Computed values

When SrPbHgO2Cl2 (Cm) is calculated with HSE06 hybrid DFT, the mean distance from the Sr site to its 3 nearest neighbours is 2.518 Å.